Computed values

TaU2 (space group P6/mmm)
functional: GGA-PBEsol
ρ: 19.54 g/cc
mean distance to the closest neighbouring atom: 2.780 Å
lattice parameter along the a axis: 4.796 Å
c: 2.802 Å
average nearest-neighbor distance at the 14-coordinate Ta site: 3.060 Å